Calculated properties

RaZn2P2 in I4/mmm by r2SCAN → ΔE_hull 0.0 meV atom⁻¹, cohesive energy 3.01 eV/atom, ρ_calc 6.28 g/cm3, E_form (SOC) -0.772 eV/atom
triclinic C1 Cu1 K2 O7 P1 in P1̄, #2 by r2SCAN → ΔE_hull 40 meV atom⁻¹, cohesive energy 4.84 eV/atom, ρ_calc 2.72 g/cm3
orthorhombic Ba2 Bi2 Mg1 in Ibam, #72 by r2SCAN+rVV10 → ΔE_hull 0.0 meV atom⁻¹, cohesive energy 3.30 eV/atom, ρ_calc 6.08 g/cm3, E_form (SOC) -1.004 eV/atom
monoclinic Cu1 F1 Na1 O4 S1 in C2/c, #15 by r2SCAN+U → ΔE_hull 0.0 meV atom⁻¹, ρ_calc 3.61 g/cm3
USb2O6 in C2/m by r2SCAN+rVV10 → ΔE_hull 7 meV atom⁻¹, cohesive energy 5.47 eV/atom, ρ_calc 7.26 g/cm3, E_form (SOC) -2.292 eV/atom
C13H19NO4S in P21 by r2SCAN+rVV10 → ΔE_hull 197 meV atom⁻¹, cohesive energy 4.57 eV/atom, ρ_calc 1.53 g/cm3
rhombohedral Br2 Ca1 Hg1 in R3̄m, #166 by r2SCAN+rVV10 → ΔE_hull 98 meV atom⁻¹, cohesive energy 3.11 eV/atom, ρ_calc 4.84 g/cm3, E_form (SOC) -1.600 eV/atom
monoclinic Ag3 F2 I1 in C2/m, #12 by r2SCAN → ΔE_hull 32 meV atom⁻¹, cohesive energy 2.79 eV/atom, ρ_calc 6.30 g/cm3, E_form (SOC) -0.849 eV/atom
trigonal Hf2 N2 S1 in P3̄m1, #164 by r2SCAN → ΔE_hull 15 meV atom⁻¹, cohesive energy 7.03 eV/atom, ρ_calc 9.73 g/cm3, E_form (SOC) -1.976 eV/atom
rhombohedral C4 Ca1 Cd3 O12 in R32, #155 by r2SCAN → ΔE_hull 26 meV atom⁻¹, cohesive energy 5.20 eV/atom, ρ_calc 4.27 g/cm3
tetragonal Au1 Br2 Cl4 Cs2 Cu1 in I4/mmm, #139 by r2SCAN+rVV10 → ΔE_hull 30 meV atom⁻¹, cohesive energy 3.05 eV/atom, ρ_calc 4.82 g/cm3, E_form (SOC) -1.276 eV/atom
orthorhombic YCmS₃ in Cmcm, #63 by r2SCAN → ΔE_hull 13 meV atom⁻¹, cohesive energy 5.68 eV/atom, ρ_calc 6.11 g/cm3, total magnetic moment 0.00 μB per formula unit, E_form (SOC) -2.312 eV/atom